{"formula": "HfNb12O29", "sg": "I-4m2", "case": "wavelength: 633, thickness: 10", "xc": "DFT-r2SCAN", "lowest of the three principal plasma energies [eV]": 0.00, "ωp,mid/ωp,max (principal values)": 1, "width of the transparency window above the lowest plasmon [eV]": 1.75, "reflectivity at 633 nm [%]": 9, "plasmonic quality factor −ε1/ε2 at 633 nm": 0.00, "lightness L*": 36}
{"formula": "YMg3Hf12C4N12", "sg": "Im-3m", "xc": "DFT-r2SCAN", "lowest of the three principal plasma energies [eV]": 4.87, "ωp,mid/ωp,max (principal values)": 1, "fraction of incident solar radiation absorbed by a flat surface [%]": 51, "visible light transmittance of a film 200 nm thick [%]": 8, "plasmonic quality factor −ε1/ε2 at 555 nm": 0.00, "reflectivity at 555 nm [%]": 8}
{"formula": "Mg23Sb3N3", "sg": "P4mm", "case": "wavelength: 800, thickness: 10", "xc": "DFT-r2SCAN", "lowest of the three principal plasma energies [eV]": 0.14, "ωp,mid/ωp,max (principal values)": 1, "reflectivity at 800 nm [%]": 81, "plasmonic quality factor −ε1/ε2 at 800 nm": 1.53, "lightness L*": 86, "a*": 0.00}
{"formula": "Mg13GeO12", "sg": "P6_3/mmc", "xc": "DFT-r2SCAN", "lowest of the three principal plasma energies [eV]": 0.01, "ωp,mid/ωp,max (principal values)": 1, "fraction of incident solar radiation absorbed by a flat surface [%]": 63, "visible light transmittance of a film 200 nm thick [%]": 9, "plasmonic quality factor −ε1/ε2 at 555 nm": 0.00, "reflectivity at 555 nm [%]": 24}
{"formula": "Mg8Pd9Sn8", "sg": "F-43m", "xc": "DFT-r2SCAN", "lowest of the three principal plasma energies [eV]": 5.21, "ωp,mid/ωp,max (principal values)": 1, "fraction of incident solar radiation absorbed by a flat surface [%]": 24, "visible light transmittance of a film 10 nm thick [%]": 64, "plasmonic quality factor −ε1/ε2 at 633 nm": 2.91, "reflectivity at 633 nm [%]": 84}
{"formula": "LiMg2SbP", "sg": "Cmcm", "xc": "DFT-r2SCAN", "lowest of the three principal plasma energies [eV]": 0.13, "ωp,mid/ωp,max (principal values)": 0.47, "fraction of incident solar radiation absorbed by a flat surface [%]": 59, "plasmonic quality factor −ε1/ε2 at 1064 nm": 3.71, "reflectivity at 1064 nm [%]": 41, "polarised reflectance contrast ΔR at 1064 nm [points]": 93}
{"formula": "ZrCuSn2", "sg": "P4/nmm", "case": "wavelength: 633, thickness: 10", "xc": "DFT-r2SCAN", "lowest of the three principal plasma energies [eV]": 3.57, "ωp,mid/ωp,max (principal values)": 1, "reflectivity at 633 nm [%]": 54, "plasmonic quality factor −ε1/ε2 at 633 nm": 0.00, "lightness L*": 78, "a*": 1}
{"formula": "Ca11Bi2O11", "sg": "I4/mmm", "xc": "DFT-r2SCAN", "lowest of the three principal plasma energies [eV]": 0.07, "ωp,mid/ωp,max (principal values)": 1, "fraction of incident solar radiation absorbed by a flat surface [%]": 41, "visible light transmittance of a film 10 nm thick [%]": 97, "plasmonic quality factor −ε1/ε2 at 633 nm": 0.52, "reflectivity at 633 nm [%]": 67}